{"formula": "Nb5Pt4Ru", "sg": "No. 123", "xc": "r2SCAN meta-GGA", "lightness in the CIE L*a*b* color space": 83, "CIE a*": -1, "b* (CIELAB color)": 6, "metric chroma C*_ab": 6}
{"formula": "SRO", "sg": "No. 167", "xc": "r2SCAN meta-GGA", "lightness in the CIE L*a*b* color space": 48, "CIE a*": 8, "b* (CIELAB color)": -11, "metric chroma C*_ab": 14}
{"formula": "CoRu5V4", "sg": "No. 123", "xc": "r2SCAN meta-GGA", "magnetic moment [μ_B/atom]": 0.1}
{"formula": "Au2F6O2", "sg": "No. 72", "xc": "r2SCAN+rVV10", "mean atomic volume [Å³/atom]": 15}
{"formula": "arsenopyrite-type AsRuS", "case": "n-type carriers", "xc": "r2SCAN with spin–orbit coupling", "remark": "The undoped crystal's own electrons and holes change the coefficient by 10 μV/K or more up to 10¹⁹ per cm³ at 900 K, and the second set's often at heavier doping and lower temperature too. Those values hang on the gap, and on giving electrons and holes the same relaxation time. r2SCAN usually makes a gap too narrow. HSE06 gives these bands a gap of 1.51 eV", "thermopower at 900 K for a doping level of 1e+18 cm⁻³ [μV/K]": -187, "thermopower at 900 K for a doping level of 1e+19 cm⁻³ [μV/K]": -544, "thermopower at 900 K for a doping level of 1e+20 cm⁻³ [μV/K]": -376, "thermopower at 900 K for a doping level of 1e+21 cm⁻³ [μV/K]": -199}
{"formula": "PbBr2(001) [Pnma] on CdP2(010) [Pna2_1]", "xc": "r2SCAN+rVV10 with HSE06 band edges", "valence-band offset (film minus the substrate) [eV]": -2.09, "conduction-band offset (film minus the substrate) [eV]": -0.692}
{"formula": "non-crystalline Se0.59Ge0.36In0.05", "xc": "r2SCAN+rVV10", "remark": "a learned potential made the glass", "density ρ [g/cm3]": 4.63}
{"formula": "Cu2ZnGaSi2P3S3", "sg": "P31", "xc": "r2SCAN+rVV10", "shear modulus μ [GPa]": 50, "Young's modulus (Y) [GPa]": 127}
{"formula": "NSc3Zn", "sg": "No. 65", "xc": "r2SCAN meta-GGA", "absorption cross section per particle volume (C_abs/V) for a small sphere immersed in water, 400 to 700 nm [μm²/μm³]": 18, "absorption cross section per particle volume (C_abs/V) for a small sphere immersed in water, 700 to 1350 nm [μm²/μm³]": 6.2}
{"formula": "BaCeNa2Se4", "sg": "No. 10", "xc": "r2SCAN+rVV10", "hole effective mass m_h* at 16° from the (001) normal [m_0]": 0.57, "hole effective mass along the b axis [m_0]": 2.9, "effective mass of holes at 16° to the a-axis [m_0]": 4.5}
{"formula": "AlPd8Pt2", "sg": "No. 12", "xc": "r2SCAN meta-GGA", "interband ε_2 at 0.5 eV": 151, "interband ε_2 at 0.75 eV": 85, "interband ε_2 at 1 eV": 55, "interband ε_2 at 1.25 eV": 41, "interband ε_2 at 1.5 eV": 30, "interband ε_2 at 2 eV": 19}
{"formula": "BiCuPd4", "sg": "No. 12", "xc": "r2SCAN meta-GGA", "real part of the relative permittivity at 633 nm": -7.1, "dielectric loss factor ε″ at 633 nm wavelength": 18}
{"formula": "CoGa2Ir2Mn2V", "sg": "No. 115", "xc": "r2SCAN meta-GGA", "lightness in the CIE L*a*b* color space": 75, "CIE a*": 1, "b* (CIELAB color)": -4, "metric chroma C*_ab": 4}
{"formula": "BaSiSnSrZn2", "sg": "No. 156", "xc": "DFT (PBEsol)", "N(E) within ~0.2 eV of E_F [states/eV per atom]": 0.278, "ρ × λ (directional average) [10⁻¹⁶ Ω m²]": 46.57, "ρ_0λ within the basal plane [10⁻¹⁶ Ω m²]": 33.80}
{"formula": "Sc6Pt2S", "sg": "P21/c", "xc": "r2SCAN meta-GGA", "magnetization [T]": 0.032, "electron spin polarisation at ε_F [%]": -3}
{"formula": "CoMo6W", "sg": "No. 12", "xc": "PET-OMat-S (machine-learned potential)", "remark": "not the ground state", "Debye temperature Θ_D from the average sound velocity [K]": 405.1}
{"formula": "La2MgO4", "sg": "No. 64", "xc": "optB88-vdW", "remark": "doubtful: it includes the strain energy of another functional's geometry", "enthalpy of formation [eV/atom]": -3.5}
{"formula": "CrMnSi2", "sg": "No. 4", "xc": "r2SCAN meta-GGA", "average Cr Bader charge [e]": 0.47, "average Mn Bader charge [e]": 0.12, "average Si Bader charge [e]": -0.29}
{"formula": "Cs2GaKSb2", "sg": "No. 72", "xc": "r2SCAN+rVV10", "mean atomic volume [Å³/atom]": 40}
{"formula": "La3CmO7", "sg": "Cmcm", "xc": "r2SCAN shifted to the HSE06 gap", "calculated E_onset − E_g [eV]": 0.23, "direct absorption edge (α = 10 μm⁻¹) [eV]": 2.73, "optical absorption coefficient for vertical transitions at a wavelength of 589 nm [per μm]": 9.4, "maximum theoretical PV efficiency for a 0.5-micrometer-thick absorber (direct absorption only) [%]": 24.0}
{"formula": "Cr3Ni", "sg": "No. 223", "case": "Au at the Ni position, sublattice concentration 1/8", "xc": "HSE06 hybrid DFT", "remark": "doubtful: the cells may differ in a second way, such as a distortion that only some of them made, so their differences needn't come from the stated change", "energy of substitution [eV]": 0.6}
{"formula": "Er2OS2", "sg": "No. 14", "xc": "r2SCAN meta-GGA", "Fröhlich α (electrons)": 3.26, "polaron binding energy for electrons [meV]": 149, "conduction-band polaron mass [m_0]": 5.6, "Fröhlich electron-phonon coupling parameter for holes": 2.01, "polaronic binding energy of a hole [meV]": 91}
{"formula": "potassium fluoroselenite", "sg": "No. 11", "case": "uniaxial [100] strain of -0.8%", "xc": "DFT (PBEsol)", "softest optical mode frequency at q = 0 (negative if unstable) [cm⁻¹]": 45.54}
{"formula": "NaNdSe2", "sg": "No. 166", "case": "(11-20) facet, 4.2 Å thick film", "xc": "PBEsol+SOC", "magnetic moment [μ_B/atom]": 0.7}